crystal & space group & method & remark & result \\
\hline
BaScS2F & P4/mmm & r2SCAN+SOC & - & undoped conductivity over relaxation time (900 K) 0.00023 ×10¹⁸ per Ω m s \\
half-Heusler ZrRhBi & - & r2SCAN+SOC & The undoped crystal's own electrons and holes change the coefficient by 10 μV/K or more up to 10¹⁸ per cm³ at 900 K, and the second set's often at heavier doping and lower temperature too. Those values hang on the gap, and on giving electrons and holes the same relaxation time. HSE06 gives these bands a gap of 1.25 eV & undoped conductivity over relaxation time (600 K) 0.00044 ×10¹⁸ per Ω m s; undoped conductivity over relaxation time (900 K) 0.025 ×10¹⁸ per Ω m s \\
orthorhombic Ag$_{2}$PdO$_{2}$ & Immm & HSE06+SOC & - & undoped conductivity over relaxation time (600 K) 0.00017 ×10¹⁸ per Ω m s; undoped conductivity over relaxation time (900 K) 0.011 ×10¹⁸ per Ω m s \\
trigonal Ba$_{3}$Mg$_{2}$Cu$_{2}$P$_{4}$ & P$\bar{3}$m1 & r2SCAN+SOC & The undoped crystal's own electrons and holes change the coefficient by 10 μV/K or more up to 10¹⁸ per cm³ at 300 K, up to 10¹⁹ at 600 K and up to 10²⁰ at 900 K, and the second set's often at heavier doping and lower temperature too. Those values hang on the gap, and on giving electrons and holes the same relaxation time. r2SCAN usually makes a gap too narrow. HSE06 gives these bands a gap of 0.72 eV & undoped conductivity over relaxation time (a, 300 K) 0.036 ×10¹⁸ per Ω m s; undoped conductivity over relaxation time (a, 600 K) 1.0 ×10¹⁸ per Ω m s; undoped conductivity over relaxation time (a, 900 K) 3.7 ×10¹⁸ per Ω m s; undoped conductivity over relaxation time (c, 300 K) 0.0014 ×10¹⁸ per Ω m s; undoped conductivity over relaxation time (c, 600 K) 0.025 ×10¹⁸ per Ω m s; undoped conductivity over relaxation time (c, 900 K) 0.072 ×10¹⁸ per Ω m s \\
beta-ZrI$_{2}$ & - & r2SCAN+SOC & The undoped crystal's own electrons and holes change the coefficient by 10 μV/K or more up to 10¹⁸ per cm³ at 300 K, up to 10²⁰ at 600 K and up to 10²⁰ at 900 K, and the second set's often at heavier doping and lower temperature too. Those values, of which some even have their sign reversed, hang on the gap, and on giving electrons and holes the same relaxation time. r2SCAN usually makes a gap too narrow. HSE06 gives these bands a gap of 0.65 eV & undoped conductivity over relaxation time (c, 300 K) 0.0097 ×10¹⁸ per Ω m s; undoped conductivity over relaxation time (c, 600 K) 0.38 ×10¹⁸ per Ω m s; undoped conductivity over relaxation time (c, 900 K) 1.3 ×10¹⁸ per Ω m s \\
2H-WSe$_{2}$ & - & r2SCAN+SOC & The undoped crystal's own electrons and holes change the coefficient by 10 μV/K or more up to 10¹⁸ per cm³ at 900 K, and the second set's often at heavier doping and lower temperature too. Those values hang on the gap, and on giving electrons and holes the same relaxation time. r2SCAN usually makes a gap too narrow. HSE06 gives these bands a gap of 1.40 eV & undoped conductivity over relaxation time (600 K) 0.00029 ×10¹⁸ per Ω m s; undoped conductivity over relaxation time (900 K) 0.018 ×10¹⁸ per Ω m s \\
orthorhombic BiCuZrS$_{4}$ & Imma & r2SCAN+SOC & The undoped crystal's own electrons and holes change the coefficient by 10 μV/K or more up to 10¹⁹ per cm³ at 600 K and up to 10²⁰ at 900 K, and the second set's often at heavier doping and lower temperature too. Those values, of which some even have their sign reversed, hang on the gap, and on giving electrons and holes the same relaxation time. r2SCAN usually makes a gap too narrow. HSE06 gives these bands a gap of 0.87 eV & undoped conductivity over relaxation time (a, 300 K) 0.00057 ×10¹⁸ per Ω m s; undoped conductivity over relaxation time (a, 600 K) 0.083 ×10¹⁸ per Ω m s; undoped conductivity over relaxation time (a, 900 K) 0.65 ×10¹⁸ per Ω m s; undoped conductivity over relaxation time (b, 300 K) 0.00073 ×10¹⁸ per Ω m s; undoped conductivity over relaxation time (b, 600 K) 0.096 ×10¹⁸ per Ω m s; undoped conductivity over relaxation time (b, 900 K) 0.67 ×10¹⁸ per Ω m s \\
W3Se2S4 & P3m1 & HSE06+SOC & - & undoped conductivity over relaxation time (600 K) 0.00026 ×10¹⁸ per Ω m s; undoped conductivity over relaxation time (900 K) 0.012 ×10¹⁸ per Ω m s \\
monoclinic BaP$_{3}$ & P2$_{1}$/c & r2SCAN+SOC & - & undoped conductivity over relaxation time (best conducting, 900 K) 0.0010 ×10¹⁸ per Ω m s; undoped conductivity over relaxation time (second, 900 K) 0.00089 ×10¹⁸ per Ω m s; undoped conductivity over relaxation time (third, 900 K) 0.00063 ×10¹⁸ per Ω m s \\
monoclinic ScTaS$_{4}$ & P2/m & HSE06+SOC & - & undoped conductivity over relaxation time (600 K) 0.013 ×10¹⁸ per Ω m s; undoped conductivity over relaxation time (900 K) 0.24 ×10¹⁸ per Ω m s \\
tetragonal KCuO & I4/mmm & r2SCAN+SOC & The undoped crystal's own electrons and holes change the coefficient by 10 μV/K or more up to 10¹⁸ per cm³ at 900 K, and the second set's often at heavier doping and lower temperature too. Those values hang on the gap, and on giving electrons and holes the same relaxation time. r2SCAN usually makes a gap too narrow; The holes are so heavy that they may hop rather than move in bands, which the calculation assumes & undoped conductivity over relaxation time (a, 900 K) 0.0011 ×10¹⁸ per Ω m s; undoped conductivity over relaxation time (c, 900 K) 0.00028 ×10¹⁸ per Ω m s \\
monoclinic Ba$_{2}$CaIn$_{2}$As$_{4}$ & C2/m & r2SCAN+SOC & The undoped crystal's own electrons and holes change the coefficient by 10 μV/K or more up to 10¹⁹ per cm³ at 600 K and up to 10¹⁹ at 900 K, and the second set's often at heavier doping and lower temperature too. Those values, of which some even have their sign reversed, hang on the gap, and on giving electrons and holes the same relaxation time. r2SCAN usually makes a gap too narrow. HSE06 gives these bands a gap of 0.76 eV & undoped conductivity over relaxation time (third, 300 K) 9.5e-05 ×10¹⁸ per Ω m s; undoped conductivity over relaxation time (third, 600 K) 0.024 ×10¹⁸ per Ω m s; undoped conductivity over relaxation time (third, 900 K) 0.17 ×10¹⁸ per Ω m s \\
monoclinic Sr$_{2}$Pt$_{3}$O$_{8}$ & C2/m & r2SCAN+SOC & The undoped crystal's own electrons and holes change the coefficient by 10 μV/K or more up to 10¹⁸ per cm³ at 900 K, and the second set's often at heavier doping and lower temperature too. Those values hang on the gap, and on giving electrons and holes the same relaxation time. r2SCAN usually makes a gap too narrow. HSE06 gives these bands a gap of 2.90 eV & undoped conductivity over relaxation time (best conducting, 900 K) 0.0013 ×10¹⁸ per Ω m s; undoped conductivity over relaxation time (second, 900 K) 0.0011 ×10¹⁸ per Ω m s; undoped conductivity over relaxation time (third, 900 K) 0.00065 ×10¹⁸ per Ω m s \\
SrB6 & Pm-3m & r2SCAN+SOC & The undoped crystal's own electrons and holes change the coefficient by 10 μV/K or more up to 10¹⁹ per cm³ at 300 K, up to 10²⁰ at 600 K and up to 10²⁰ at 900 K, and the second set's often at heavier doping and lower temperature too. Those values hang on the gap, and on giving electrons and holes the same relaxation time. r2SCAN usually makes a gap too narrow. HSE06 gives these bands a gap of 0.41 eV & undoped conductivity over relaxation time (300 K) 1.8 ×10¹⁸ per Ω m s; undoped conductivity over relaxation time (600 K) 6.0 ×10¹⁸ per Ω m s; undoped conductivity over relaxation time (900 K) 12 ×10¹⁸ per Ω m s \\